Computed values

| Crystal | Space group | Case | Theory | Remark | Result |
|---|---|---|---|---|---|
| tetragonal Ni₁₄MoMg | P4/mmm | - | r2SCAN meta-GGA | - | ρλ product along the least favorable axis 21.9 ×10⁻¹⁶ Ω m²; transport spin polarization Pt 30 % |
| Ta3Fe5 | R32 | - | GGA-PBEsol | - | volume per atom 13.1 Å3/atom |
| orthorhombic NiBiAgTe₃ | Pnma | - | r2SCAN+rVV10 | - | ΔEf -0.13 eV per atom |
| cubic MgLu₂Se₄ | Fd3̄m | 600 K | r2SCAN+rVV10 | - | median mean free path of heat-carrying phonons 57 nm; median vg (heat carriers) 1.8 km s⁻¹; median relaxation time τ of the heat carriers 27 ps |
| hexagonal MgB₂(101̄1)/Nowotny–Juza LiZnN(110) | - | - | r2SCAN+rVV10 | this method failed a lab check: work of separation | W_sep 2.04 J/m2 |
| trigonal Mo₅NbN₃ | P3m1 | - | HSE06 hybrid DFT | - | calculated energy band gap 0.00 eV |
| Cs2RhF5 | P4/mmm | - | SevenNet-0 (machine-learned potential) | - | incompressibility 23 GPa |
| BaCrO4 | Cmcm | - | r2SCAN meta-GGA | - | effective mass of electrons 1.70 m0 |
| tetragonal Sc₂Sr₃O₆ | I4/mmm | N atom occupying an O lattice site (NO), 4e site (0, 0, 0.3) | r2SCAN with HSE06 band edges | further charges may be stable | zero-phonon transition energy for electron capture by the q = 0 defect 2.45 eV; relaxation energy for electron capture in charge state 0 1.12 eV; mean phonon energy Eph for capture of an electron by the 0 charge state 46 meV; lower bound to the Huang-Rhys S factor for electron capture at a centre in charge state 0 24.2; classical electron capture barrier ΔEb (initial charge 0) 0.39 eV; luminescence band maximum for radiative capture of an electron by the defect with charge 0 1.32 eV |
| tetragonal Al₂Ga₂La | P4/nmm | - | r2SCAN meta-GGA | - | spectral width of the hyperbolic regime 0.00 eV; average interband dielectric loss factor ε″ over the 800–2500 nm band 51 |
| rhombohedral Ga₃Co₄Fe | R3̄m | under biaxial strain of -3% in the (0001) plane | GGA-PBEsol | - | net magnetization 0.64 μ_B/atom |
| LaRhB | Cmmm | - | r2SCAN meta-GGA | - | ΔEf -0.71 eV per atom |
| orthorhombic Al₂CaSr₅O₈F₂ | Fmm2 | H interstitial (Hᵢ) | HSE06 hybrid DFT | - | (+/-) CTL above the VBM 4.12 eV; (+/-) CTL below the CBM 1.88 eV |
| tetragonal MoCrNb₄B₄ | P4/m | - | MACE-MPA-0 (machine-learned potential) | - | volume per atom 11.9 Å3/atom |
| Pbam Bi2Al4O9(001) on Pnma Sb2S3(101), fit 2 | - | - | r2SCAN+rVV10 | - | W_sep 0.189 J/m2; minimum atom–atom distance between film and substrate 3.05 Å; potential step due to the interface dipole 0.0227 eV |
| cubic MoKCs₂F₆ | Fm3̄m | - | HSE06 hybrid DFT | - | max. abs. magnetic moment per Mo atom (within atomic spheres) 1.74 μ_B |